Ba2B3S6Br [P-1] by DD-RSH-CAM with spin-orbit coupling -> calculated DD-RSH-CAM direct–fundamental gap difference E_g,dir − E_g 0.05 eV
Lu₄O₅S [C2/c] by DD-RSH-CAM with spin-orbit coupling -> calculated DD-RSH-CAM direct–fundamental gap difference E_g,dir − E_g 0.00 eV
1T-SnSe₂ [P-3m1] by DD-RSH-CAM with spin-orbit coupling -> calculated DD-RSH-CAM direct–fundamental gap difference E_g,dir − E_g 0.63 eV
LiCaP [Pnma] by DD-RSH-CAM -> calculated DD-RSH-CAM direct–fundamental gap difference E_g,dir − E_g 0.00 eV
double perovskite Ba₂LuNbO₆ by DD-RSH-CAM with spin-orbit coupling -> calculated DD-RSH-CAM direct–fundamental gap difference E_g,dir − E_g 0.00 eV
Ca₃C₃Cl₂ [C2/m] by DD-RSH-CAM -> calculated DD-RSH-CAM direct–fundamental gap difference E_g,dir − E_g 0.30 eV
Ga₆S₇ [P3m1] by DD-RSH-CAM with spin-orbit coupling -> calculated DD-RSH-CAM direct–fundamental gap difference E_g,dir − E_g 0.17 eV
chalcopyrite CdGeP₂ by DD-RSH-CAM with spin-orbit coupling -> calculated DD-RSH-CAM direct–fundamental gap difference E_g,dir − E_g 0.00 eV
Cs₂KP [F-43m] by DD-RSH-CAM with spin-orbit coupling -> calculated DD-RSH-CAM direct–fundamental gap difference E_g,dir − E_g 0.27 eV
PtSi₂As₂ [P2₁] by DD-RSH-CAM with spin-orbit coupling -> calculated DD-RSH-CAM direct–fundamental gap difference E_g,dir − E_g 0.06 eV
beta-K2CO3 [C2/c] by DD-RSH-CAM -> calculated DD-RSH-CAM direct–fundamental gap difference E_g,dir − E_g 0.00 eV
chalcopyrite CuGaSe₂ [I-42d] by DD-RSH-CAM with spin-orbit coupling -> calculated DD-RSH-CAM direct–fundamental gap difference E_g,dir − E_g 0.00 eV
antifluorite Mg₂Ge by DD-RSH-CAM with spin-orbit coupling -> calculated DD-RSH-CAM direct–fundamental gap difference E_g,dir − E_g 1.28 eV
wurtzite-derived Zn₂PN₃ by DD-RSH-CAM with spin-orbit coupling -> calculated DD-RSH-CAM direct–fundamental gap difference E_g,dir − E_g 0.87 eV
Al₃BN₄ [Pm] by DD-RSH-CAM -> calculated DD-RSH-CAM direct–fundamental gap difference E_g,dir − E_g 0.00 eV
Rb₂BaCaBr₆ [Fm-3m] by DD-RSH-CAM with spin-orbit coupling -> calculated DD-RSH-CAM direct–fundamental gap difference E_g,dir − E_g 0.00 eV
Cs₂LiAlAs₂ [Ibam] by DD-RSH-CAM with spin-orbit coupling -> calculated DD-RSH-CAM direct–fundamental gap difference E_g,dir − E_g 0.05 eV
kyawthuite (BiSbO4) [C2/c] by DD-RSH-CAM with spin-orbit coupling -> calculated DD-RSH-CAM direct–fundamental gap difference E_g,dir − E_g 0.31 eV
ordered TlI₀.₅Cl₀.₅ [P4/mmm] by DD-RSH-CAM with spin-orbit coupling -> calculated DD-RSH-CAM direct–fundamental gap difference E_g,dir − E_g 0.64 eV
KSnAs [P6₃mc] by DD-RSH-CAM with spin-orbit coupling -> calculated DD-RSH-CAM direct–fundamental gap difference E_g,dir − E_g 0.03 eV
Cs₃BO₃ [P6₃/m] by DD-RSH-CAM with spin-orbit coupling -> calculated DD-RSH-CAM direct–fundamental gap difference E_g,dir − E_g 0.00 eV
Ba2SbH [P4/nmm] by DD-RSH-CAM with spin-orbit coupling -> calculated DD-RSH-CAM direct–fundamental gap difference E_g,dir − E_g 0.00 eV
PbF2 [P-3m1] by DD-RSH-CAM with spin-orbit coupling -> calculated DD-RSH-CAM direct–fundamental gap difference E_g,dir − E_g 1.20 eV
Li2B3N3I2 [P321] by DD-RSH-CAM with spin-orbit coupling -> calculated DD-RSH-CAM direct–fundamental gap difference E_g,dir − E_g 0.20 eV
Cs₅(N₃)Se₂ [I4/mcm] by DD-RSH-CAM with spin-orbit coupling -> calculated DD-RSH-CAM direct–fundamental gap difference E_g,dir − E_g 0.00 eV
Rb₃As₇ [P2₁] by DD-RSH-CAM with spin-orbit coupling -> calculated DD-RSH-CAM direct–fundamental gap difference E_g,dir − E_g 0.00 eV